crystal & space group & system & theory & remark & result \\
\hline
β-Ga$_2$O$_3$ & C2/m & $\mathrm{Li_{i}}$-$\mathrm{Zn_{Ga}}$ & HSE06 hybrid DFT & - & pairing energy for $\mathrm{Zn_{Ga}}$[1+] + $\mathrm{Li_{i}}$[1+] → ($\mathrm{Zn_{Ga}}$-$\mathrm{Li_{i}}$)[2+] (energy cost of separating the pair) 0.00 eV; pairing energy for $\mathrm{Zn_{Ga}}$[0] + $\mathrm{Li_{i}}$[1+] → ($\mathrm{Zn_{Ga}}$-$\mathrm{Li_{i}}$)[1+] (energy cost of separating the pair) 0.29 eV; pairing energy for $\mathrm{Zn_{Ga}}$[1-] + $\mathrm{Li_{i}}$[1+] → ($\mathrm{Zn_{Ga}}$-$\mathrm{Li_{i}}$)[0] (energy cost of separating the pair) 0.75 eV \\
m-HfO$_2$ & - & $\mathrm{Y_{Hf}}$-$\mathrm{Ca_{Hf}}$ & PBE0 & - & pairing energy for $\mathrm{Ca_{Hf}}$[2-] + $\mathrm{Y_{Hf}}$[1-] → ($\mathrm{Ca_{Hf}}$-$\mathrm{Y_{Hf}}$)[3-] (energy cost of separating the pair) -0.38 eV \\
monoclinic ZrO$_2$ & P2$_1$/c & $\mathrm{F_{i}}$-$\mathrm{Ca_{Zr}}$ & r2SCAN meta-GGA & Ca_Zr–F_i(-1) can rearrange into a lower defect; the host may rearrange around Ca_Zr–F_i(-1); Ca_Zr–F_i can rearrange into a lower defect; the host may rearrange around Ca_Zr(0); F_i can rearrange into a lower defect & pairing energy for $\mathrm{Ca_{Zr}}$[0] + $\mathrm{F_{i}}$[1-] → ($\mathrm{Ca_{Zr}}$-$\mathrm{F_{i}}$)[1-] (energy cost of separating the pair) 1.69 eV \\
hexagonal GaN & - & $\mathrm{Zn_{Ga}}$-$\mathrm{C_{Ga}}$ & r2SCAN meta-GGA & - & pairing energy for $\mathrm{C_{Ga}}$[1+] + $\mathrm{Zn_{Ga}}$[0] → ($\mathrm{C_{Ga}}$-$\mathrm{Zn_{Ga}}$)[1+] (energy cost of separating the pair) 0.94 eV; pairing energy for $\mathrm{C_{Ga}}$[1+] + $\mathrm{Zn_{Ga}}$[1-] → ($\mathrm{C_{Ga}}$-$\mathrm{Zn_{Ga}}$)[0] (energy cost of separating the pair) 0.67 eV \\
4H-SiC & P6$_3$mc & $\mathrm{Ge_{Si}}$-$\mathrm{F_{C}}$ & r2SCAN meta-GGA & - & pairing energy for $\mathrm{F_{C}}$[3+] + $\mathrm{Ge_{Si}}$[0] → ($\mathrm{F_{C}}$-$\mathrm{Ge_{Si}}$)[3+] (energy cost of separating the pair) 0.18 eV; pairing energy for $\mathrm{F_{C}}$[1+] + $\mathrm{Ge_{Si}}$[0] → ($\mathrm{F_{C}}$-$\mathrm{Ge_{Si}}$)[1+] (energy cost of separating the pair) 0.58 eV; pairing energy for $\mathrm{F_{C}}$[0] + $\mathrm{Ge_{Si}}$[0] → ($\mathrm{F_{C}}$-$\mathrm{Ge_{Si}}$)[0] (energy cost of separating the pair) 0.57 eV; pairing energy for $\mathrm{F_{C}}$[1-] + $\mathrm{Ge_{Si}}$[0] → ($\mathrm{F_{C}}$-$\mathrm{Ge_{Si}}$)[1-] (energy cost of separating the pair) 0.61 eV \\
ZnGaInO$_4$ & P2/m & $\mathrm{Sn_{Ga}}$-$\mathrm{N_{O}}$, an ordered alloy & HSE06 hybrid DFT & the host may rearrange around N_O–Sn_Ga(+3); N_O(+5) may not be converged & pairing energy for Fermi level at the valence band maximum (energy cost of separating the pair) -3.44 eV \\
beta-Si$_3$N$_4$ & - & $\mathrm{P_{Si}}$-$\mathrm{B_{Si}}$ & PBE0 & some electrons of B_Si–P_Si(-4) may be the host's own; B_Si–P_Si(-4) may not be converged; some electrons of P_Si(-3) may be the host's own & pairing energy for $\mathrm{B_{Si}}$[1-] + $\mathrm{P_{Si}}$[3-] → ($\mathrm{B_{Si}}$-$\mathrm{P_{Si}}$)[4-] (energy cost of separating the pair) -1.35 eV \\
cubic Y$_2$O$_3$ & - & $\mathrm{H_{i}}$-$\mathrm{Ca_{Y}}$ & PBE0 & - & pairing energy for $\mathrm{Ca_{Y}}$[0] + $\mathrm{H_{i}}$[1+] → ($\mathrm{Ca_{Y}}$-$\mathrm{H_{i}}$)[1+] (energy cost of separating the pair) 0.26 eV; pairing energy for $\mathrm{Ca_{Y}}$[1-] + $\mathrm{H_{i}}$[1+] → ($\mathrm{Ca_{Y}}$-$\mathrm{H_{i}}$)[0] (energy cost of separating the pair) 0.47 eV; pairing energy for $\mathrm{Ca_{Y}}$[1-] + $\mathrm{H_{i}}$[1-] → ($\mathrm{Ca_{Y}}$-$\mathrm{H_{i}}$)[2-] (energy cost of separating the pair) -0.29 eV \\